First-principles data

PbGe₂Si₂ (R3m, No. 160) | PET-OMAD-S (machine-learned potential) (remark: without LO-TO splitting) | top zone-centre optical mode: 366 cm-1
MgCd2S3 (Immm) | r2SCAN meta-GGA (remark: without LO-TO splitting) | top zone-centre optical mode: 262 cm-1
SrCaB5O9Cl·H2O (P1) | r2SCAN meta-GGA (remark: without LO-TO splitting) | top zone-centre optical mode: 3492 cm-1
IrSrTeO₆ (P3̄1c, No. 163) | r2SCAN meta-GGA (remark: without LO-TO splitting) | top zone-centre optical mode: 693 cm-1